orthorhombic Co2Ge (dicobalt germanide) (Pnma) (spin-restricted) was studied in HSE12s (remark: doubtful: it includes the strain energy of another functional's geometry), where its energy relative to the ferromagnetic start equals 954.9 meV per Co atom.